When HfSn2SeS5 (P3m1) is calculated with r2SCAN+rVV10, the energy separation between the highest and second-highest valence bands at the VBM k-point is 0.00 eV, the minimum energy separation to the next conduction band for states near the CBM is 0.08 eV and the minimum splitting between the top two valence bands near the VBM is 0.00 eV. We ran r2SCAN meta-GGA on ScOCl (Pmmn) and found that its energy separation between the highest and second-highest valence bands at the VBM k-point is 0.13 eV, its minimum energy separation to the next conduction band for states near the CBM is 0.00 eV, its minimum splitting between the top two valence bands near the VBM is 0.00 eV, its r2SCAN mean effective mass m* of the heavier carrier type is 2.06 m0 and its max(m_e*, m_h*)/min(m_e*, m_h*) from r2SCAN mean effective masses is 1.10. When TlGe2I5 (I4/mcm) is calculated with r2SCAN+rVV10, the energy separation between the highest and second-highest valence bands at the VBM k-point is 0.36 eV, the minimum energy separation to the next conduction band for states near the CBM is 0.79 eV and the minimum splitting between the top two valence bands near the VBM is 0.08 eV.